{"compound": "zinc-blende gallium phosphide (GaP)", "measured": "standard entropy 52.3 J/(mol K) (cubic, 298 K)", "method": "r2SCAN", "phonon entropy at 50 K [J/(mol K)]": 3.8, "phonon entropy at 100 K [J/(mol K)]": 14.2, "phonon entropy at 200 K [J/(mol K)]": 34.8, "phonon entropy at 298 K [J/(mol K)]": 51.0, "phonon entropy at 600 K [J/(mol K)]": 83.2, "phonon entropy at 1000 K [J/(mol K)]": 108.2}